intermetallic Y₄PtGa₃ [Pmm2] by DFT-r2SCAN => ΔE_hull 38 meV per atom, cohesive energy (E_coh) 4.71 eV/atom, N(EF) 0.80 per eV per atom, band value of the electronic specific heat coefficient 15.04 mJ/(mol K²), mass density 6.73 g/cm3, heat of formation with spin-orbit effects included -0.870 eV/atom
thorium aluminum hydride Th₂AlH₄ [I4/mcm] by DFT-r2SCAN => ΔE_hull 43 meV per atom, cohesive energy (E_coh) 4.05 eV/atom, N(EF) 0.21 per eV per atom, band value of the electronic specific heat coefficient 3.50 mJ/(mol K²), mass density 8.66 g/cm3, heat of formation with spin-orbit effects included -0.512 eV/atom
calcium zinc nitride Ca₂ZnN [Cmcm] by DFT-r2SCAN => ΔE_hull 62 meV per atom, cohesive energy (E_coh) 3.27 eV/atom, N(EF) 0.35 per eV per atom, band value of the electronic specific heat coefficient 3.28 mJ/(mol K²), mass density 3.25 g/cm3
Sn₄As₃Se [C2/m] by r2SCAN+rVV10 => ΔE_hull 34 meV per atom, cohesive energy (E_coh) 3.37 eV/atom, N(EF) 0.45 per eV per atom, band value of the electronic specific heat coefficient 8.56 mJ/(mol K²), mass density 6.70 g/cm3, heat of formation with spin-orbit effects included -0.150 eV/atom
PdTe₂Se₄ [Cmmm] by r2SCAN+rVV10 => ΔE_hull 112 meV per atom, cohesive energy (E_coh) 2.93 eV/atom, N(EF) 0.49 per eV per atom, band value of the electronic specific heat coefficient 7.98 mJ/(mol K²), mass density 5.97 g/cm3, heat of formation with spin-orbit effects included -0.036 eV/atom
intermetallic FeNi₆Pd [P6̄m2] by DFT-r2SCAN => ΔE_hull 81 meV per atom, cohesive energy (E_coh) 4.58 eV/atom, N(EF) 1.26 per eV per atom, band value of the electronic specific heat coefficient 23.84 mJ/(mol K²), mass density 9.43 g/cm3
Pd₆BP [R3̄] by DFT-r2SCAN => ΔE_hull 34 meV per atom, cohesive energy (E_coh) 4.63 eV/atom, N(EF) 0.47 per eV per atom, band value of the electronic specific heat coefficient 8.80 mJ/(mol K²), mass density 9.80 g/cm3
intermetallic Zr₃Zn₃Ga [Imm2] by DFT-r2SCAN => ΔE_hull 73 meV per atom, cohesive energy (E_coh) 3.86 eV/atom, N(EF) 0.66 per eV per atom, band value of the electronic specific heat coefficient 10.92 mJ/(mol K²), mass density 7.05 g/cm3